Computed values

B2 GaRu in Pm-3m by DFT (r2SCAN) -> energy above hull 5 meV/atom, cohesive energy 4.89 eV/atom, states at Fermi level 0.88 per eV per atom, unenhanced Sommerfeld coefficient 4.14 mJ/(mol K²), density 10.52 g/cm³
Mg6Ag5Zn in P2/m by DFT (r2SCAN) -> energy above hull 9 meV/atom, cohesive energy 2.36 eV/atom, states at Fermi level 0.26 per eV per atom, unenhanced Sommerfeld coefficient 7.4 mJ/(mol K²), density 5.80 g/cm³
monoclinic Gd<sub>3</sub>La<sub>13</sub>O<sub>24</sub> in C2 by DFT (r2SCAN) -> vibrational entropy (50 K) 80 J/(mol K), vibrational entropy (100 K) 276 J/(mol K), vibrational entropy (200 K) 684 J/(mol K), vibrational entropy (298 K) 1008 J/(mol K), vibrational entropy (600 K) 1648 J/(mol K), vibrational entropy (1000 K) 2144 J/(mol K)
monoclinic CoSc<sub>2</sub>P in P2<sub>1</sub>/m by DFT (r2SCAN) -> energy above hull 98 meV/atom, cohesive energy 4.94 eV/atom, states at Fermi level 0.33 per eV per atom, unenhanced Sommerfeld coefficient 3.16 mJ/(mol K²), density 4.54 g/cm³
orthorhombic CdMg<sub>2</sub>SeS<sub>2</sub> in Cmc2<sub>1</sub> by r2SCAN+rVV10 -> vibrational entropy (50 K) 24.6 J/(mol K), vibrational entropy (100 K) 64.8 J/(mol K), vibrational entropy (200 K) 135.6 J/(mol K), vibrational entropy (298 K) 186.6 J/(mol K), vibrational entropy (600 K) 285.6 J/(mol K), vibrational entropy (1000 K) 361.2 J/(mol K)
CaTa2O6 in P-31m by DFT (PBEsol) -> lowest optical phonon at the zone centre (negative if imaginary) 13.95 cm⁻¹, mean electronic relative permittivity 4.332, mean linear thermal expansion coefficient at 300 K 7.861 10⁻⁶/K, mean Grüneisen parameter at 300 K 0.938, heat capacity at constant pressure at 300 K 171.54 J/(mol K), entropy at 298.15 K 187.47 J/(mol K)
rhombohedral AlAg<sub>4</sub>Mg<sub>2</sub>Sr in R-3m by DFT (r2SCAN) -> energy above hull 99 meV/atom, cohesive energy 2.69 eV/atom, states at Fermi level 0.41 per eV per atom, unenhanced Sommerfeld coefficient 7.76 mJ/(mol K²), density 5.73 g/cm³
triclinic RbS<sub>3</sub> in P-1 by r2SCAN+rVV10 -> isochoric heat capacity (50 K) 43.6 J/(mol K), isochoric heat capacity (100 K) 65.6 J/(mol K), isochoric heat capacity (200 K) 82.8 J/(mol K), isochoric heat capacity (298 K) 90.0 J/(mol K), isochoric heat capacity (600 K) 96.8 J/(mol K), isochoric heat capacity (1000 K) 98.8 J/(mol K)
tetragonal Zr<sub>3</sub>MgN<sub>4</sub> in I4/mmm by DFT (r2SCAN) -> energy above hull 14 meV/atom, cohesive energy 6.54 eV/atom, states at Fermi level 0.22 per eV per atom, unenhanced Sommerfeld coefficient 4.24 mJ/(mol K²), density 6.30 g/cm³
orthorhombic ZnRh<sub>2</sub>Nb in Pmmn by DFT (r2SCAN) -> energy above hull 46 meV/atom, cohesive energy 5.25 eV/atom, states at Fermi level 0.57 per eV per atom, unenhanced Sommerfeld coefficient 5.36 mJ/(mol K²), density 10.38 g/cm³
tetragonal ZnPd<sub>2</sub>Fe in P4/mmm by DFT (r2SCAN) -> energy above hull 26 meV/atom, cohesive energy 3.92 eV/atom, states at Fermi level 0.45 per eV per atom, unenhanced Sommerfeld coefficient 4.24 mJ/(mol K²), density 10.02 g/cm³
orthorhombic Bi<sub>2</sub>Ba<sub>3</sub>F in Cmcm by r2SCAN+rVV10 -> energy above hull 45 meV/atom, cohesive energy 4.01 eV/atom, states at Fermi level 0.24 per eV per atom, unenhanced Sommerfeld coefficient 3.42 mJ/(mol K²), density 6.60 g/cm³, formation energy with spin-orbit coupling -1.903 eV/atom
hexagonal PdCo<sub>3</sub>Sc<sub>2</sub> in P6<sub>3</sub>/mmc by DFT (r2SCAN) -> energy above hull 32 meV/atom, cohesive energy 4.80 eV/atom, states at Fermi level 0.42 per eV per atom, unenhanced Sommerfeld coefficient 5.94 mJ/(mol K²), density 7.03 g/cm³
α′-InAg<sub>3</sub> in Pm-3m by DFT (r2SCAN) -> vibrational entropy (50 K) 33.2 J/(mol K), vibrational entropy (100 K) 83.2 J/(mol K), vibrational entropy (200 K) 146.4 J/(mol K), vibrational entropy (298 K) 185.2 J/(mol K), vibrational entropy (600 K) 254.0 J/(mol K), vibrational entropy (1000 K) 305.2 J/(mol K)
orthorhombic vanadium disilicide in Ccce, spin-orbit: if heavy by r2SCAN with the coupling to phonons -> Sommerfeld coefficient γ in r2SCAN, with any correction for spin-orbit coupling 5.81 mJ/(mol K²) [experiment: VSi2 (P6222): Sommerfeld coefficient 6.06 mJ/(mol K²) (low-temperature specific heat)]
monoclinic AgPdO<sub>2</sub> in P2/m, (001) facet, 8.4-Å-thick slab by PBEsol+DMFT -> electronic heat capacity coefficient γ 15.284 mJ/(mol K²)